Calculated properties

* Rb₂LiIrI₆ (P3̄m1): LDA (remark: doubtful: it includes the strain energy of another functional's geometry) ΔEf -1.2 eV per atom
* YbFe₂Ge₂ (I4/mmm), FM spin arrangement: r2SCAN ΔEf -0.4 eV per atom
* antiperovskite Mg₃SbN: r2SCAN ΔEf -0.8 eV per atom
* AuSnBi (P3m1): RPA@r2SCAN (remark: doubtful: it includes the strain energy of another functional's geometry) ΔEf 0.0 eV per atom
* Nb₂GaC (R3m): RPA@r2SCAN ΔEf -0.6 eV per atom
* MgRuPdSn (F4̄3m): r2SCAN ΔEf -0.4 eV per atom
* Pb₂NiO₃F (P4/nmm): r2SCAN ΔEf -1.4 eV per atom
* TiW₂O₆ (Pbcn): r2SCAN+U ΔEf -2.4 eV per atom
* SrZn₇Ge₈As₁₆ (P4̄): HSE06 ΔEf -0.2 eV per atom
* MnTaS₄ (Pmn2₁): r2SCAN+rVV10 ΔEf -1.0 eV per atom
* CdMg₂ZnS₄ (P3m1), P3m1 configuration, 30% heteroatomic pairs: SevenNet-l3i5 (machine-learned potential) ΔEf -1.1 eV per atom
* PdCo₂Pt₅Ni₂ (P2/m): HSE06 (remark: doubtful) ΔEf -0.4 eV per atom
* Tl₂BiNpS₄ (P2/m): r2SCAN+rVV10 ΔEf -1.0 eV per atom
* AlO(OH) (R3m): PBEsol ΔEf -2.4 eV per atom [experimental value: Al2O3(H2O) (boehmite, Cmcm): formation enthalpy = -1974.8 kJ/mol (298 K)]
* YTa2N4 (Cmcm): r2SCAN ΔEf -1.6 eV per atom
* Ir₃Zn (P4/mmm): SCAN (remark: doubtful: it includes the strain energy of another functional's geometry) ΔEf -0.1 eV per atom
* Ta₄FeNi (P4/mcc): r2SCAN ΔEf -0.1 eV per atom
* NaFeTi₃O₈ (Cm): r2SCAN+U ΔEf -2.9 eV per atom
* Ca3In4Ge2 (P-62m): r2SCAN ΔEf -0.5 eV per atom
* AgCuIn (I4mm): WC ΔEf 0.1 eV per atom
* Ba₃Sr₆Ag (P2₁/m): r2SCAN ΔEf 0.0 eV per atom
* MgTiF₆ (Fm3̄m): PBEsol ΔEf -3.5 eV per atom
* Ti₂Ni₄GaAl (P3̄m1): r2SCAN ΔEf -0.5 eV per atom
* InSiS₃ (R3̄): HSE06 ΔEf -0.7 eV per atom